First-principles data

compound  space group  case  theory  magnetic moment [μB/atom]
Cu2HgSnTe3S  #8  -  DFT (r2SCAN)  0.00
Ru3Ir2Co(10-10)  #164  6.9 Å film  DFT (PBEsol)  0.25
ZnAu2GeS4  I-4  -  DFT (r2SCAN)  0.00
CuSnH2F8  #2  -  r²SCAN+rVV10  0.08
Cs2MoBr6  #164  -  SCAN  0.22
Rb10Pt9S14  P63/mmc  -  DFT (r2SCAN)  0.00
TiTa5Mo4  P4/mmm  -  DFT (r2SCAN)  0.00
Sc3BSe6  #12  -  r²SCAN+rVV10  0.00
Sr3La2Sb4  P63/mmc  -  DFT (r2SCAN)  0.00
Ba5Ir2O9  #150  -  DFT (r2SCAN)  0.00
YCrMoN4  P4122  -  DFT (r2SCAN)  0.00
CeRu2Si2  I4/mmm  -  AM05  0.00